Computed values

r2SCAN gives Hf4Ni3Rh [Pmm2, #25] a reflectance (450 nm) of 50 %, a reflectance (550 nm) of 53 %, a reflectance (633 nm) of 57 % and a reflectance (650 nm) of 57 %.
r2SCAN gives CaCu2 [C2/m, #12] a reflectance (450 nm) of 50 %, a reflectance (550 nm) of 55 %, a reflectance (633 nm) of 61 % and a reflectance (650 nm) of 63 %.
r2SCAN gives Pd4Te [P-421c, #114] a reflectance (450 nm) of 47 %, a reflectance (550 nm) of 51 %, a reflectance (633 nm) of 51 % and a reflectance (650 nm) of 52 %.
r2SCAN gives NiHf2S4 [Fd-3m, #227] a reflectance (450 nm) of 27 %, a reflectance (550 nm) of 28 %, a reflectance (633 nm) of 41 % and a reflectance (650 nm) of 44 %.
r2SCAN predicts that Sc2Rh3Al [P4/mmm, #123] has a reflectance (450 nm) of 34 %, a reflectance (550 nm) of 47 %, a reflectance (633 nm) of 51 % and a reflectance (650 nm) of 52 %.
r2SCAN predicts that Mn [Im-3m] has a reflectance (450 nm) of 30 %, a reflectance (550 nm) of 36 %, a reflectance (633 nm) of 33 % and a reflectance (650 nm) of 32 %.
r2SCAN predicts that TlCuScS3 [P21/m, #11] has a reflectance (450 nm) of 29 %, a reflectance (550 nm) of 19 %, a reflectance (633 nm) of 21 % and a reflectance (650 nm) of 20 %.
r2SCAN predicts that ScAu [Pm-3m] has a reflectance (450 nm) of 28 %, a reflectance (550 nm) of 28 %, a reflectance (633 nm) of 48 % and a reflectance (650 nm) of 50 %.
r2SCAN predicts that ZrPt5 [Cmmm, #65] has a reflectance (450 nm) of 56 %, a reflectance (550 nm) of 58 %, a reflectance (633 nm) of 57 % and a reflectance (650 nm) of 57 %.
r2SCAN gives SrGa2Ge2 [Pnma, #62] a reflectance (450 nm) of 59 %, a reflectance (550 nm) of 56 %, a reflectance (633 nm) of 52 % and a reflectance (650 nm) of 51 %.
r2SCAN predicts that BaAu11Si [C2/m, #12] has a reflectance (450 nm) of 50 %, a reflectance (550 nm) of 62 %, a reflectance (633 nm) of 68 % and a reflectance (650 nm) of 68 %.
r2SCAN gives Hf2Pd9Ag [P4/mmm, #123] a reflectance (450 nm) of 64 %, a reflectance (550 nm) of 61 %, a reflectance (633 nm) of 54 % and a reflectance (650 nm) of 53 %.
r2SCAN predicts that CaPd4GaSn2 [R-3m] has a reflectance (450 nm) of 43 %, a reflectance (550 nm) of 55 %, a reflectance (633 nm) of 62 % and a reflectance (650 nm) of 64 %.
r2SCAN predicts that Cu2Ni3Se8 [C2/m, #12] has a reflectance (450 nm) of 53 %, a reflectance (550 nm) of 58 %, a reflectance (633 nm) of 59 % and a reflectance (650 nm) of 58 %.
r2SCAN gives Ba2Ge3 [Imm2, #44] a reflectance (450 nm) of 42 %, a reflectance (550 nm) of 35 %, a reflectance (633 nm) of 33 % and a reflectance (650 nm) of 33 %.
r2SCAN gives CaAgGa [Pnma, #62] a reflectance (450 nm) of 65 %, a reflectance (550 nm) of 64 %, a reflectance (633 nm) of 58 % and a reflectance (650 nm) of 58 %.
r2SCAN+rVV10 gives BaCuSb [P-6m2, #187] a reflectance (450 nm) of 34 %, a reflectance (550 nm) of 43 %, a reflectance (633 nm) of 55 % and a reflectance (650 nm) of 55 %.
r2SCAN gives Ta2VMn [P4/mmm, #123] a reflectance (450 nm) of 53 %, a reflectance (550 nm) of 52 %, a reflectance (633 nm) of 52 % and a reflectance (650 nm) of 52 %.
r2SCAN gives C15 PrFe2 [Fd-3m] a reflectance (450 nm) of 54 %, a reflectance (550 nm) of 57 %, a reflectance (633 nm) of 61 % and a reflectance (650 nm) of 60 %.
r2SCAN gives TiPd4Zn2Sn [P4/mmm] a reflectance (450 nm) of 50 %, a reflectance (550 nm) of 56 %, a reflectance (633 nm) of 60 % and a reflectance (650 nm) of 59 %.
r2SCAN+rVV10 predicts that Cs(NH3)2Te [C2/c, #15] has a reflectance (450 nm) of 16 %, a reflectance (550 nm) of 9 %, a reflectance (633 nm) of 9 % and a reflectance (650 nm) of 15 %.
r2SCAN predicts that Ba3RhIn [C2/m, #12] has a reflectance (450 nm) of 46 %, a reflectance (550 nm) of 47 %, a reflectance (633 nm) of 46 % and a reflectance (650 nm) of 47 %.
r2SCAN gives SrIr12B6 [R-3m, #166] a reflectance (450 nm) of 55 %, a reflectance (550 nm) of 56 %, a reflectance (633 nm) of 57 % and a reflectance (650 nm) of 58 %.
r2SCAN gives PdPt2Ag4 [R-3m] a reflectance (450 nm) of 56 %, a reflectance (550 nm) of 59 %, a reflectance (633 nm) of 62 % and a reflectance (650 nm) of 63 %.